Sc4SbSe2 (Cmcm, no. 63) by r2SCAN meta-GGA → volume of the conventional unit cell 623.3 Å³, number of formula units Z 4
Cd2SnGeAs4 (I-42m, no. 121) by BEEF-vdW → volume of the conventional unit cell (16 atoms) 457.3 Å³, volume per atom 28.58 Å³
ZnCd2Se3 (P3m1, no. 156) by r2SCAN meta-GGA → volume of the conventional unit cell (12 atoms) 320.9 Å³
V4Mo2MnFe (Pmm2, no. 25) by HISS → unit cell volume (Z = 1) 102.2 Å³